Computed values

Within r²SCAN+rVV10, Ba2InLaSe5 in #36 is found to have a unit-cell volume (Z = 4) of 1112 Å³. Within r2SCAN, As3Rh6SiSr in #187 is found to have a unit cell volume of 170.4 Å³, a number of formula units Z of 1 and a volume per atom of 15.49 Å³. Br5Cs4Tl in #79 was studied in r2SCAN, where its unit cell volume (Z = 2) equals 933.0 Å³. AlBiZn6 in #166 was studied in PBE, where its volume of the conventional unit cell (hexagonal axes, 24 atoms) equals 447.5 Å³. AsAuCa2 in #225 was studied in rSCAN, where its unit cell volume (16 atoms) equals 378.2 Å³ and its volume per atom equals 23.64 Å³. α-GeTe was studied in LDA, where its cell volume (hexagonal axes, Z = 3) equals 152.2 Å³ and its volume per atom equals 25.37 Å³. BiInO6Te in #150 was studied in r2SCAN, where its volume of the unit cell equals 368.3 Å³ and its number of atoms in the cell equals 27. Within MACE-MPA-0 (machine-learned potential), LiPdGaCl6 in P-31c is found to have a conventional cell volume of 380.6 Å³ and a number of atoms in the cell of 18. Within r2SCAN, α-cristobalite-like CO2 in #92 is found to have a cell volume V (12 atoms) of 90.25 Å³. CuLiTe in #129 was studied in r²SCAN+D4, where its unit cell volume (6 atoms) equals 112.6 Å³ and its volume per atom equals 18.77 Å³. SiGe in Pnnm was studied in PBEsol, where its unit cell volume equals 171.5 Å³ and its number of formula units Z equals 4. Within HSE06, Ga2MgY6Zn3 in #8 is found to have a conventional cell volume of 565.6 Å³ and a number of atoms in the cell of 24. AsTe3Y4 in #65 was studied in BEEF-vdW, where its volume of the conventional unit cell (Z = 2) equals 457.5 Å³ and its volume per atom equals 28.59 Å³. Co2AlSi in Immm was studied in HSE12s (remark: doubtful), where its volume of the conventional unit cell (8 atoms) equals 87.51 Å³ and its volume per atom equals 10.94 Å³. Within r2SCAN, Al4CuInO8 in #216 is found to have a conventional cell volume (56 atoms) of 555.3 Å³. KNaNbO6Ta in #47 was studied in r2SCAN, where its volume of the unit cell (10 atoms) equals 126.9 Å³. MoNi6Zn in #123 was studied in r²SCAN+rVV10, where its unit cell volume (8 atoms) equals 89.06 Å³ and its volume per atom equals 11.13 Å³. Within r2SCAN, MoSi2-type PdTi2 is found to have a conventional cell volume of 95.79 Å³, a number of formula units Z of 2 and a volume per atom of 15.97 Å³. AuIn3Sr in #42 was studied in r2SCAN, where its unit cell volume (Z = 4) equals 527.7 Å³. EuGd2S4 in I-42d was studied in r2SCAN, where its unit cell volume (28 atoms) equals 614.0 Å³. Within PET-OMAD-S (machine-learned potential), Mg3CdAg4 in Im-3m is found to have a cell volume of 284.1 Å³ and a number of formula units Z of 2. Mn2O4Zn in #74 was studied in PBE, where its volume of the conventional unit cell (28 atoms) equals 305.1 Å³ and its volume per atom equals 10.90 Å³. Within PBEsol, O5SSrZn in #15 is found to have a unit cell volume (32 atoms) of 350.1 Å³ and a volume per atom of 10.94 Å³. Within LDA, LuThAl6 in P-6m2 is found to have a volume of the unit cell of 154.3 Å³ and a number of atoms in the cell of 8. Within MACE-MPA-0 (machine-learned potential), AlAuCuHf in #216 is found to have a volume of the conventional unit cell of 264.3 Å³ and a number of formula units Z of 4. Within r2SCAN, BeZn2SSe2 in Imm2 is found to have a cell volume V of 237.1 Å³ and a number of atoms in the cell of 12. Within MACE-MPA-0 (machine-learned potential), GeN4Sn2 in #11 is found to have a volume of the conventional unit cell of 217.3 Å³ and a number of atoms in the cell of 14. Within BEEF-vdW, ZrB12 in Fm-3m is found to have a unit-cell volume of 405.6 Å³ and a number of formula units Z of 4. Br6Cs2Pu in #164 was studied in PBEsol, where its unit cell volume equals 325.2 Å³ and its number of formula units Z equals 1. Within Stillinger-Weber (force field), Cd2SeTe in #160 is found to have a unit cell volume (hexagonal axes, 12 atoms) of 368.9 Å³. Within BEEF-vdW, CoLa2Sn in #160 is found to have a volume of the unit cell (hexagonal axes, Z = 3) of 315.0 Å³. Ag2Ba2GaPbZn4 in #5 was studied in SOGGA, where its volume of the conventional unit cell equals 455.3 Å³, its number of atoms in the cell equals 20 and its volume per atom equals 22.76 Å³.